First-principles data

compound, symmetry, system, functional, remark, result, lab value
trigonal MgCl2(0001) on a cubic GaN(110) substrate, -, -, r²SCAN+rVV10, -, work of separation W_sep 0.278 J m⁻²; minimum atom–atom distance between film and substrate 3.07 Å; interface dipole Δ -0.355 eV, -
4H-silicon carbide, P6_3mc, "substitutional vanadium on the C site, Wyck. 2a, frac. coords. 0 0 0.19", DD-RSH-CAM, -, (2+/+) CTL above the VBM 1.36 eV; (2+/+) CTL below the CBM 2.00 eV; (+/0) CTL above the VBM 2.04 eV; (+/0) CTL below the CBM 1.32 eV, "SiC (4H, P63mc): defect level above the valence band 1.4 eV (for V, donor), defect level below the conduction band 1.6 eV (for V, donor, V4+/V5+, approximate, Hall effect)"
glassy In0.66Hf0.28Zn0.06O1.61, -, -, r²SCAN+rVV10, a learned potential made the glass, high-frequency relative permittivity (ε∞) 4.37; static dielectric constant 17.0, -
CaScCu2Sn2, P-3m1, -, MACE-MPA-0 (machine-learned potential), -, VRH shear modulus G 34.22 GPa; Hill-averaged Young's modulus 85.49 GPa; elastic tensor component C11 137.9 GPa; elastic tensor component C12 40.10 GPa; elastic tensor component C13 32.48 GPa; elastic tensor component C33 63.65 GPa, -
V2MoRh, P4/mmm, -, r²SCAN, -, ρλ along the worst axis 9.34 ×10⁻¹⁶ Ω m²; spin polarization of the current 14 %, -
Zn2Co3O8, P-1, -, r²SCAN+U, -, bulk modulus B0 166 GPa, -
Ba2CuAgAu6, C2/m, -, r²SCAN, -, width of the energy range where the principal components of Re ε differ in sign 0.00 eV; average interband ε₂ between 800 and 2500 nm 31, -
HoCuS2(101) surface, Pnma, S termination above Cu, r²SCAN, -, outward displacement of the outermost S atoms relative to the slab centre 0.12 Å, -
diamond cubic silicon, Fd-3m, substitutional Ga atom next to a substitutional Pt atom, HSE06, -, (+/0) CTL above the VBM 0.45 eV; (+/0) CTL below the CBM 0.70 eV; (0/−) CTL above the VBM 0.76 eV; (0/−) CTL below the CBM 0.38 eV, -
Ba2BiO4, C2, -, r²SCAN, -, frequency of the highest polar LO mode 554 cm^-1, -
InNbO3, R-3, -, HSE06 with spin–orbit coupling, -, undoped thermopower at 900 K with ∇T along a 506 uV/K; Seebeck tensor component Scc at 900 K without doping 290 uV/K, -
quadruple perovskite LaCu3Cr4O12, -, -, r²SCAN+U, -, bulk modulus B0 222 GPa, -
Ag4SeF, P2_1/m, -, r²SCAN, -, avg. Bader charge (Ag) 0.32 e; avg. Bader charge (Se) -0.51 e; avg. Bader charge (F) -0.75 e, -
Ca3RhBi2, Pnma, -, r²SCAN+rVV10, -, calcium 3d density of states at the Fermi energy per eV per calcium atom 0.13; rhodium 4d density of states at the Fermi energy per eV per rhodium atom 0.73; bismuth 6s density of states at the Fermi energy per eV per bismuth atom 0.008; bismuth 6p density of states at the Fermi energy per eV per bismuth atom 0.35, -
Tl2PaTe3, C2/m, -, r²SCAN+rVV10, -, atomic volume 36.2 Å³/atom, -
MoCrGaC, P-6m2, -, r²SCAN with spin–orbit coupling, -, Mo orbital magnetic moment (spin quantization axis along c) -0.002 Bohr magnetons; μ_orb of Mo (spins ∥ a) 0.004 Bohr magnetons, -